Crystal & Space group & Theory & ⟨d$_{NN}$⟩ (Sc site, 6-fold coordination) [Å] \\
\hline
Sc3AsS2Se4 & Cm & r²SCAN+D3(BJ) & 2.654 \\